First-principles data

HfSiO4 (space group I4_1/amd, No. 141), N-on-O substitution paired with a B-on-Si substitution by HSE06 hybrid DFT (remark: B_Si–N_O(+1) has rearranged away from the named sites) => metastable transition level above valence band (+2/+1) 1.25 eV, metastable transition level below conduction band (+2/+1) 5.99 eV, metastable transition level above valence band (+1/0) 2.72 eV, metastable transition level below conduction band (+1/0) 4.52 eV